Calculations on VNi in #129 with PBEsol yield a volume of the unit cell (4 atoms) of 46.52 Å³ and a volume per atom of 11.63 Å³.
Calculations on In<sub>4</sub>Al<sub>2</sub>NSb<sub>5</sub> in #6 with r²SCAN yield a volume of the conventional unit cell (12 atoms) of 352.2 Å³ and a volume per atom of 29.35 Å³.
Calculations on Cr<sub>2</sub>SbTe<sub>6</sub> in #162 with PBEsol (remark: not the ground state) yield a unit cell volume of 239.8 Å³ and a number of formula units Z of 1.
With r²SCAN, we obtain for Nb<sub>3</sub>VIr<sub>4</sub> in #10 a volume of the unit cell of 123.1 Å³ and a number of formula units Z of 1.
With r²SCAN+rVV10, we obtain for BiSbSe<sub>3</sub> in #160 a unit cell volume (hexagonal axes, Z = 3) of 422.0 Å³.
With PET-OMat-S (machine-learned potential), we obtain for TlCuBiCl<sub>6</sub> in #5 a conventional cell volume of 573.7 Å³, a number of formula units Z of 2 and a volume per atom of 31.87 Å³.
With PBE, we obtain for LaScAl<sub>2</sub>O<sub>6</sub> in #123 a conventional cell volume of 104.2 Å³, a number of formula units Z of 1 and a volume per atom of 10.42 Å³.
Calculations on Lu2Re2C3 in C2/m with SevenNet-l3i5 (machine-learned potential) yield a volume of the unit cell (14 atoms) of 189.7 Å³.